With r²SCAN+U+rVV10, we obtain for Cl4MnTl (space group No. 66) a net magnetic moment μ of 0.00 μB/atom.
Calculations on kusachiite (Bi2CuO4) with r2SCAN meta-GGA yield a net magnetic moment μ of 0.00 μB/atom.